Calculated properties

Crystal; Symmetry; Functional; Volume [Å³ per atom]
ordered Al0.75Ga0.25N; P-4m2, no. 115; DFT (LDA); 10.6